DFT results

When As₂CrCuSr (I4̄m2) is calculated with DFT-r2SCAN, the ωp is 2.99 eV, the root-mean-square Fermi velocity is 4.35 ×10⁵ m/s, the ρ0λ product is 25.3 ×10⁻¹⁶ Ω m², the plasma frequency along the direction where it is lowest is 2.51 eV, the maximum Drude plasma frequency is 3.20 eV and the resistivity–mean free path product along the best axis is 21.2 ×10⁻¹⁶ Ω m².
When CoPdTa (Cmcm) is calculated with DFT-r2SCAN, the ωp is 3.14 eV, the root-mean-square Fermi velocity is 3.37 ×10⁵ m/s, the ρ0λ product is 18.6 ×10⁻¹⁶ Ω m², the plasma frequency along the direction where it is lowest is 2.64 eV, the maximum Drude plasma frequency is 3.44 eV and the resistivity–mean free path product along the best axis is 16.6 ×10⁻¹⁶ Ω m².
We ran DFT-r2SCAN on Ga₃YZn (C2) and found that its ωp is 3.50 eV, its root-mean-square Fermi velocity is 6.35 ×10⁵ m/s, its ρ0λ product is 27.7 ×10⁻¹⁶ Ω m², its plasma frequency along the direction where it is lowest is 3.19 eV, its maximum Drude plasma frequency is 3.94 eV and its resistivity–mean free path product along the best axis is 23.4 ×10⁻¹⁶ Ω m².
When IrLaPdSn₂ (P4/nmm) is calculated with DFT-r2SCAN, the ωp is 4.20 eV, the root-mean-square Fermi velocity is 5.68 ×10⁵ m/s, the ρ0λ product is 16.7 ×10⁻¹⁶ Ω m², the plasma frequency along the direction where it is lowest is 3.84 eV, the maximum Drude plasma frequency is 4.37 eV and the resistivity–mean free path product along the best axis is 15.0 ×10⁻¹⁶ Ω m².
When MgRu₂Ta (P4/mmm) is calculated with DFT-r2SCAN, the ωp is 5.22 eV, the root-mean-square Fermi velocity is 5.66 ×10⁵ m/s, the ρ0λ product is 11.2 ×10⁻¹⁶ Ω m², the plasma frequency along the direction where it is lowest is 4.32 eV, the maximum Drude plasma frequency is 5.62 eV and the resistivity–mean free path product along the best axis is 10.3 ×10⁻¹⁶ Ω m².
When GeSe₄Th₅ (Immm) is calculated with r2SCAN+rVV10, the ωp is 4.49 eV, the root-mean-square Fermi velocity is 5.68 ×10⁵ m/s, the ρ0λ product is 14.7 ×10⁻¹⁶ Ω m², the plasma frequency along the direction where it is lowest is 4.20 eV, the maximum Drude plasma frequency is 4.62 eV and the resistivity–mean free path product along the best axis is 13.3 ×10⁻¹⁶ Ω m².
When CLa₆Se₅ (C2/m) is calculated with r2SCAN+rVV10, the ωp is 3.57 eV, the root-mean-square Fermi velocity is 5.34 ×10⁵ m/s, the ρ0λ product is 21.7 ×10⁻¹⁶ Ω m², the plasma frequency along the direction where it is lowest is 3.45 eV, the maximum Drude plasma frequency is 3.68 eV and the resistivity–mean free path product along the best axis is 20.8 ×10⁻¹⁶ Ω m².
We ran DFT-r2SCAN on NiSi₂Y₂Zn (Pmm2) and found that its ωp is 3.84 eV, its root-mean-square Fermi velocity is 4.59 ×10⁵ m/s, its ρ0λ product is 16.1 ×10⁻¹⁶ Ω m², its plasma frequency along the direction where it is lowest is 3.38 eV, its maximum Drude plasma frequency is 4.38 eV and its resistivity–mean free path product along the best axis is 13.0 ×10⁻¹⁶ Ω m².
We ran DFT-r2SCAN on Al₃CuHf₂ (P6₃/mmc) and found that its ωp is 3.40 eV, its root-mean-square Fermi velocity is 3.71 ×10⁵ m/s, its ρ0λ product is 16.9 ×10⁻¹⁶ Ω m², its plasma frequency along the direction where it is lowest is 2.91 eV, its maximum Drude plasma frequency is 4.21 eV and its resistivity–mean free path product along the best axis is 11.4 ×10⁻¹⁶ Ω m².
We ran DFT-r2SCAN on Y3Mg7Ru (P63/mmc) and found that its ωp is 2.94 eV, its root-mean-square Fermi velocity is 3.95 ×10⁵ m/s, its ρ0λ product is 24.6 ×10⁻¹⁶ Ω m², its plasma frequency along the direction where it is lowest is 2.79 eV, its maximum Drude plasma frequency is 3.22 eV and its resistivity–mean free path product along the best axis is 21.1 ×10⁻¹⁶ Ω m².
When C₄Dy₄Ni₁₃ (Cmmm) is calculated with DFT-r2SCAN, the ωp is 2.04 eV, the root-mean-square Fermi velocity is 2.00 ×10⁵ m/s, the ρ0λ product is 26.5 ×10⁻¹⁶ Ω m², the plasma frequency along the direction where it is lowest is 1.82 eV, the maximum Drude plasma frequency is 2.14 eV and the resistivity–mean free path product along the best axis is 24.2 ×10⁻¹⁶ Ω m².
We ran DFT-r2SCAN on Ti3Ta2B6 (Cmmm) and found that its ωp is 4.18 eV, its root-mean-square Fermi velocity is 4.74 ×10⁵ m/s, its ρ0λ product is 14.5 ×10⁻¹⁶ Ω m², its plasma frequency along the direction where it is lowest is 3.07 eV, its maximum Drude plasma frequency is 5.65 eV and its resistivity–mean free path product along the best axis is 8.13 ×10⁻¹⁶ Ω m².